First-principles data

1. GeInMg (space group P-62m, hexagonal): r2SCAN width of the hyperbolic region 0.00 eV, interband ε2 averaged over 800–2500 nm 43
2. AlCu8 (space group I4/mmm, tetragonal): r2SCAN width of the hyperbolic region 0.00 eV, interband ε2 averaged over 800–2500 nm 16